First-principles data

PbBi6O4(PO4)4 (space group P-1)
functional: a learned potential, harmonic, at constant volume, without any electrons' part, on a structure that the potential relaxed and DFT didn't
harmonic heat capacity at 298 K by a learned potential: 558 J/(mol K)

YSi2N3 (space group Pnna)
functional: PET-MAD, harmonic, at constant volume, on a structure that the potential relaxed and DFT didn't
harmonic heat capacity at 298 K by a learned potential: 99.0 J/(mol K)

RhNb7S16 (space group Pmma)
functional: a learned potential, harmonic, at constant volume, without any electrons' part, on a structure that the potential relaxed and DFT didn't
harmonic heat capacity at 298 K by a learned potential: 521 J/(mol K)

SrSc2SiO6 (space group P21/c)
functional: PET-MAD, harmonic, at constant volume, on a structure that the potential relaxed and DFT didn't
harmonic heat capacity at 298 K by a learned potential: 182 J/(mol K)

Na6Cu3Ti2GeO12 (space group C2/m)
functional: a learned potential, harmonic, at constant volume, without any electrons' part, on a structure that the potential relaxed and DFT didn't
harmonic heat capacity at 298 K by a learned potential: 473 J/(mol K)

TiCo2Be (space group Fm-3m)
functional: a learned potential, harmonic, at constant volume, without any electrons' part, on a structure that the potential relaxed and DFT didn't
harmonic heat capacity at 298 K by a learned potential: 84.0 J/(mol K)

Ti4RuGe (space group P-3m1)
functional: PET-OMat, harmonic, at constant volume, on a structure that the potential relaxed and DFT didn't
harmonic heat capacity at 298 K by a learned potential: 138.6 J/(mol K)

InIrO (space group R-3)
functional: PET-MAD, harmonic, at constant volume, on a structure that the potential relaxed and DFT didn't
harmonic heat capacity at 298 K by a learned potential: 65.4 J/(mol K)